DFT results

Within r²SCAN, V$_2$AuAl (space group I4/mmm) is found to have a mean Bader charge (V) of 0.69 e, a mean Bader charge (Au) of -2.35 e and a mean Bader charge (Al) of 0.96 e.

Within r²SCAN+U, BaTb$_2$Mn$_2$O$_7$ (space group C2/m) is found to have a mean Bader charge (Ba) of 1.56 e, a mean Bader charge (Tb) of 2.17 e, a mean Bader charge (Mn) of 1.77 e and a mean Bader charge (O) of -1.35 e.

Within r²SCAN, SrCaPd$_5$As$_2$ (space group P4/mmm) is found to have a mean Bader charge (Sr) of 1.45 e, a mean Bader charge (Ca) of 1.36 e, a mean Bader charge (Pd) of -0.45 e and a mean Bader charge (As) of -0.27 e.

Within r²SCAN, TiNiRhAl (space group F-43m) is found to have a mean Bader charge (Ti) of 1.47 e, a mean Bader charge (Ni) of -0.94 e, a mean Bader charge (Rh) of -2.24 e and a mean Bader charge (Al) of 1.71 e.

MgCdSe$_2$ (space group Cm) was studied in r²SCAN+rVV10, where its mean Bader charge (Mg) equals 1.65 e, its mean Bader charge (Cd) equals 0.81 e and its mean Bader charge (Se) equals -1.23 e.

Ba$_3$ScHf$_2$O$_9$ (space group P$\bar{3}$m1) was studied in r²SCAN, where its mean Bader charge (Ba) equals 1.58 e, its mean Bader charge (Sc) equals 2.10 e, its mean Bader charge (Hf) equals 2.67 e and its mean Bader charge (O) equals -1.35 e.

Sr$_3$LaAu$_4$ (space group Im$\bar{3}$m) was studied in r²SCAN, where its mean Bader charge (Sr) equals 1.36 e, its mean Bader charge (La) equals 1.47 e and its mean Bader charge (Au) equals -1.39 e.

Within r²SCAN, Ba$_3$Pt$_4$Al$_4$ (space group Cmcm) is found to have a mean Bader charge (Ba) of 1.26 e, a mean Bader charge (Pt) of -2.70 e and a mean Bader charge (Al) of 1.76 e.

Within r²SCAN, VAu$_5$ (space group Cmmm) is found to have a mean Bader charge (V) of 1.27 e and a mean Bader charge (Au) of -0.25 e.

Zn(H$_2$PO$_2$)$_2$ (space group Pmma) was studied in r²SCAN+rVV10, where its mean Bader charge (Zn) equals 1.47 e, its mean Bader charge (H) equals -0.57 e, its mean Bader charge (P) equals 3.43 e and its mean Bader charge (O) equals -1.51 e.

ZnGa2Al4 (space group P21/m) was studied in r²SCAN, where its mean Bader charge (Zn) equals -0.38 e, its mean Bader charge (Ga) equals -0.60 e and its mean Bader charge (Al) equals 0.39 e.

Within r²SCAN, Ta$_4$Mo (space group I4/m) is found to have a mean Bader charge (Ta) of 0.16 e and a mean Bader charge (Mo) of -0.65 e.